{"formula": "BiSrKCl6", "sg": "P-31c", "xc": "r2SCAN+rVV10", "S_vib(50 K) [J/(mol K)]": 81.0, "S_vib(100 K) [J/(mol K)]": 174.6, "S_vib(200 K) [J/(mol K)]": 306.0, "S_vib(298 K) [J/(mol K)]": 390.6, "S_vib(600 K) [J/(mol K)]": 543.6, "S_vib(1000 K) [J/(mol K)]": 657.9}
{"formula": "VMg30YO32", "sg": "P4/mmm", "xc": "r2SCAN+U", "E_hull [meV per atom]": 75, "Fermi-level density of states [per eV per atom]": 0.03, "Sommerfeld constant without mass enhancement [mJ/(mol K²)]": 3.8, "density ρ [g/cm3]": 3.71}
{"formula": "LaAuIn4", "sg": "Cmcm", "xc": "r2SCAN", "E_hull [meV per atom]": 18, "cohesive energy (E_coh) [eV per atom]": 3.34, "Fermi-level density of states [per eV per atom]": 0.38, "Sommerfeld constant without mass enhancement [mJ/(mol K²)]": 5.34, "density ρ [g/cm3]": 8.77, "E_form (SOC) [eV per atom]": -0.530}
{"formula": "Cr2CN", "sg": "P-6m2", "xc": "PBEsol+DMFT", "coefficient of the T-linear term in the electronic heat capacity [mJ/(mol K²)]": 6.500}
{"formula": "La14CSb8O7", "sg": "P4bm", "xc": "r2SCAN+rVV10", "E_hull [meV per atom]": 17, "cohesive energy (E_coh) [eV per atom]": 5.95, "Fermi-level density of states [per eV per atom]": 0.12, "Sommerfeld constant without mass enhancement [mJ/(mol K²)]": 8.1, "density ρ [g/cm3]": 6.15, "E_form (SOC) [eV per atom]": -2.312}
{"formula": "AuAg2Ba2", "sg": "Amm2", "xc": "r2SCAN", "E_hull [meV per atom]": 56, "cohesive energy (E_coh) [eV per atom]": 3.08, "Fermi-level density of states [per eV per atom]": 0.52, "Sommerfeld constant without mass enhancement [mJ/(mol K²)]": 6.15, "density ρ [g/cm3]": 7.34, "E_form (SOC) [eV per atom]": -0.431}
{"formula": "L12 Ni3V", "sg": "Pm-3m", "xc": "PBEsol+DMFT", "coefficient of the T-linear term in the electronic heat capacity [mJ/(mol K²)]": 47.08}
{"formula": "defect chalcopyrite CdAl2S4", "sg": "I-4", "xc": "PET-OMAD-S (machine-learned potential)", "softest optical mode frequency at q = 0 (negative if unstable) [cm-1]": 85.99, "average linear thermal expansion coefficient at 300 K [ppm/K]": 7.702, "heat-capacity-weighted average of the mode Grüneisen parameters at 300 K": 0.579, "constant-pressure heat capacity (Cp) at 300 K [J/(mol K)]": 151.90, "third-law entropy at 298.15 K [J/(mol K)]": 191.73}